Formula & Symmetry & Functional & Result \\
\hline
orthorhombic SrNiGa$_{4}$ & No. 63 & r2SCAN & states at the Fermi level per eV per atom of its element (Sr 4d) 0.29; states at the Fermi level per eV per atom of its element (Ni 3d) 0.33; states at the Fermi level per eV per atom of its element (Ga 4s) 0.056; states at the Fermi level per eV per atom of its element (Ga 4p) 0.25 \\
hexagonal Zr$_{3}$NiPd$_{2}$Zn$_{3}$ & No. 189 & r2SCAN & states at the Fermi level per eV per atom of its element (Zr 4d) 1.24; states at the Fermi level per eV per atom of its element (Ni 3d) 0.45; states at the Fermi level per eV per atom of its element (Pd 4d) 0.16; states at the Fermi level per eV per atom of its element (Zn 3d) 0.014 \\
tetragonal ScTaRu$_{2}$ & No. 123 & r2SCAN & states at the Fermi level per eV per atom of its element (Sc 3d) 0.11; states at the Fermi level per eV per atom of its element (Ta 5d) 0.23; states at the Fermi level per eV per atom of its element (Ru 4d) 0.12 \\
CrMnAs2 & Pmma & r2SCAN & states at the Fermi level per eV per atom of its element (Cr 3d) 0.33; states at the Fermi level per eV per atom of its element (Mn 3d) 0.39; states at the Fermi level per eV per atom of its element (As 4s) 0.039; states at the Fermi level per eV per atom of its element (As 4p) 0.27 \\
hexagonal Pd$_{6}$InSb$_{2}$ & No. 189 & r2SCAN & states at the Fermi level per eV per atom of its element (Pd 4d) 0.12; states at the Fermi level per eV per atom of its element (In 5s) 0.033; states at the Fermi level per eV per atom of its element (In 5p) 0.14; states at the Fermi level per eV per atom of its element (Sb 5s) 0.062; states at the Fermi level per eV per atom of its element (Sb 5p) 0.24 \\
CdSnSbAs & I212121 & r2SCAN+rVV10 & states at the Fermi level per eV per atom of its element (Cd 4d) 0.00; states at the Fermi level per eV per atom of its element (Sn 5s) 0.00; states at the Fermi level per eV per atom of its element (Sn 5p) 0.00; states at the Fermi level per eV per atom of its element (Sb 5s) 0.00; states at the Fermi level per eV per atom of its element (Sb 5p) 0.004; states at the Fermi level per eV per atom of its element (As 4s) 0.00 \\
V2Ni6Cu & P42/mnm & r2SCAN & states at the Fermi level per eV per atom of its element (V 3d) 1.20; states at the Fermi level per eV per atom of its element (Ni 3d) 0.72; states at the Fermi level per eV per atom of its element (Cu 3d) 0.16 \\
orthorhombic Nb$_{2}$Ni$_{2}$Sn & No. 65 & r2SCAN & states at the Fermi level per eV per atom of its element (Nb 4d) 0.76; states at the Fermi level per eV per atom of its element (Ni 3d) 0.47; states at the Fermi level per eV per atom of its element (Sn 5s) 0.030; states at the Fermi level per eV per atom of its element (Sn 5p) 0.20 \\
tetragonal Pt$_{5}$Cu$_{4}$Al & No. 123 & r2SCAN & states at the Fermi level per eV per atom of its element (Pt 5d) 0.53; states at the Fermi level per eV per atom of its element (Cu 3d) 0.30; states at the Fermi level per eV per atom of its element (Al 3p) 0.19 \\
orthorhombic Mg$_{2}$Ag$_{3}$In & No. 65 & r2SCAN & states at the Fermi level per eV per atom of its element (Ag 4d) 0.027; states at the Fermi level per eV per atom of its element (In 5s) 0.080; states at the Fermi level per eV per atom of its element (In 5p) 0.40 \\
tetragonal HfPt$_{6}$In & No. 123 & r2SCAN & states at the Fermi level per eV per atom of its element (Hf 5d) 0.16; states at the Fermi level per eV per atom of its element (Pt 5d) 0.56; states at the Fermi level per eV per atom of its element (In 5s) 0.043; states at the Fermi level per eV per atom of its element (In 5p) 0.12 \\
orthorhombic La$_{2}$RhAl & No. 38 & r2SCAN & states at the Fermi level per eV per atom of its element (La 5d) 0.94; states at the Fermi level per eV per atom of its element (La 4f) 0.085; states at the Fermi level per eV per atom of its element (Rh 4d) 0.29; states at the Fermi level per eV per atom of its element (Al 3p) 0.51 \\
monoclinic Y$_{2}$Sc$_{2}$C$_{2}$N & No. 12 & r2SCAN & states at the Fermi level per eV per atom of its element (Y 4d) 0.15; states at the Fermi level per eV per atom of its element (Sc 3d) 0.093; states at the Fermi level per eV per atom of its element (C 2p) 0.023; states at the Fermi level per eV per atom of its element (N 2p) 0.012 \\
Co2Ni5Pd2 & C2/m & r2SCAN & states at the Fermi level per eV per atom of its element (Co 3d) 0.89; states at the Fermi level per eV per atom of its element (Ni 3d) 0.84; states at the Fermi level per eV per atom of its element (Pd 4d) 0.38 \\
monoclinic Ca$_{8}$Rh$_{2}$Ga & No. 8 & r2SCAN & states at the Fermi level per eV per atom of its element (Ca 3d) 0.57; states at the Fermi level per eV per atom of its element (Rh 4d) 0.24; states at the Fermi level per eV per atom of its element (Ga 4s) 0.021; states at the Fermi level per eV per atom of its element (Ga 4p) 1.46 \\
BaN & C2/m & r2SCAN+rVV10 & states at the Fermi level per eV per atom of its element (Ba 5d) 0.37; states at the Fermi level per eV per atom of its element (N 2p) 0.66 \\
Ba2Pd4ZnIn3 & P-4m2 & r2SCAN & states at the Fermi level per eV per atom of its element (Ba 5d) 0.59; states at the Fermi level per eV per atom of its element (Pd 4d) 0.21; states at the Fermi level per eV per atom of its element (Zn 3d) 0.006; states at the Fermi level per eV per atom of its element (In 5s) 0.080; states at the Fermi level per eV per atom of its element (In 5p) 0.80 \\
InGa2Sn2 & P4/mbm & r2SCAN & states at the Fermi level per eV per atom of its element (In 5s) 0.12; states at the Fermi level per eV per atom of its element (In 5p) 0.43; states at the Fermi level per eV per atom of its element (Ga 4s) 0.14; states at the Fermi level per eV per atom of its element (Ga 4p) 0.29; states at the Fermi level per eV per atom of its element (Sn 5s) 0.095; states at the Fermi level per eV per atom of its element (Sn 5p) 0.38 \\
tetragonal Nb$_{2}$WGa$_{2}$ & No. 127 & r2SCAN & states at the Fermi level per eV per atom of its element (Nb 4d) 0.45; states at the Fermi level per eV per atom of its element (W 5d) 0.47; states at the Fermi level per eV per atom of its element (Ga 4s) 0.003; states at the Fermi level per eV per atom of its element (Ga 4p) 0.058 \\
NbFe2Ir & P4/mmm & r2SCAN & states at the Fermi level per eV per atom of its element (Nb 4d) 0.57; states at the Fermi level per eV per atom of its element (Fe 3d) 0.70; states at the Fermi level per eV per atom of its element (Ir 5d) 0.31 \\
Zr2Cu2GeSiAs2 & P-4m2 & r2SCAN & states at the Fermi level per eV per atom of its element (Zr 4d) 0.28; states at the Fermi level per eV per atom of its element (Cu 3d) 0.036; states at the Fermi level per eV per atom of its element (Ge 4s) 0.019; states at the Fermi level per eV per atom of its element (Ge 4p) 0.11; states at the Fermi level per eV per atom of its element (Si 3p) 0.13; states at the Fermi level per eV per atom of its element (As 4s) 0.003 \\
tetragonal LaMg$_{4}$In$_{15}$ & No. 123 & r2SCAN & states at the Fermi level per eV per atom of its element (La 5d) 0.82; states at the Fermi level per eV per atom of its element (La 4f) 0.11; states at the Fermi level per eV per atom of its element (In 5s) 0.11; states at the Fermi level per eV per atom of its element (In 5p) 0.32 \\
orthorhombic Mg$_{5}$Al$_{2}$ & No. 72 & r2SCAN & states at the Fermi level per eV per atom of its element (Al 3p) 0.65 \\
orthorhombic Sc$_{5}$Ni$_{2}$ & No. 72 & r2SCAN & states at the Fermi level per eV per atom of its element (Sc 3d) 0.86; states at the Fermi level per eV per atom of its element (Ni 3d) 0.31 \\
orthorhombic CaYSi$_{4}$ & No. 71 & r2SCAN & states at the Fermi level per eV per atom of its element (Ca 3d) 0.28; states at the Fermi level per eV per atom of its element (Y 4d) 0.54; states at the Fermi level per eV per atom of its element (Si 3p) 0.27 \\
monoclinic Ta$_{4}$Nb$_{3}$W$_{2}$ & No. 12 & r2SCAN & states at the Fermi level per eV per atom of its element (Ta 5d) 0.98; states at the Fermi level per eV per atom of its element (Nb 4d) 0.94; states at the Fermi level per eV per atom of its element (W 5d) 0.64 \\
tetragonal Mo$_{2}$Rh$_{9}$Cu & No. 123 & r2SCAN & states at the Fermi level per eV per atom of its element (Mo 4d) 0.52; states at the Fermi level per eV per atom of its element (Rh 4d) 0.65; states at the Fermi level per eV per atom of its element (Cu 3d) 0.31 \\
tetragonal ordered NiGa$_{0.5}$Al$_{1.5}$ & No. 115 & r2SCAN & states at the Fermi level per eV per atom of its element (Ni 3d) 0.36; states at the Fermi level per eV per atom of its element (Ga 4s) 0.043; states at the Fermi level per eV per atom of its element (Ga 4p) 0.38; states at the Fermi level per eV per atom of its element (Al 3p) 0.34 \\
tetragonal YZr$_{2}$Co$_{3}$ & No. 123 & r2SCAN & states at the Fermi level per eV per atom of its element (Y 4d) 0.35; states at the Fermi level per eV per atom of its element (Zr 4d) 0.41; states at the Fermi level per eV per atom of its element (Co 3d) 0.15 \\
hexagonal Sc$_{3}$Zr$_{3}$RhTe$_{2}$ & No. 189 & r2SCAN & states at the Fermi level per eV per atom of its element (Sc 3d) 1.06; states at the Fermi level per eV per atom of its element (Zr 4d) 0.89; states at the Fermi level per eV per atom of its element (Rh 4d) 0.44; states at the Fermi level per eV per atom of its element (Te 5s) 0.011; states at the Fermi level per eV per atom of its element (Te 5p) 0.044 \\
orthorhombic CaIrGa$_{2}$Al$_{2}$ & No. 51 & r2SCAN & states at the Fermi level per eV per atom of its element (Ca 3d) 0.17; states at the Fermi level per eV per atom of its element (Ir 5d) 0.19; states at the Fermi level per eV per atom of its element (Ga 4s) 0.018; states at the Fermi level per eV per atom of its element (Ga 4p) 0.23; states at the Fermi level per eV per atom of its element (Al 3p) 0.14 \\
trigonal La$_{2}$Au$_{7}$Al$_{12}$ & No. 147 & r2SCAN & states at the Fermi level per eV per atom of its element (La 5d) 0.57; states at the Fermi level per eV per atom of its element (La 4f) 0.10; states at the Fermi level per eV per atom of its element (Au 5d) 0.066; states at the Fermi level per eV per atom of its element (Al 3p) 0.30 \\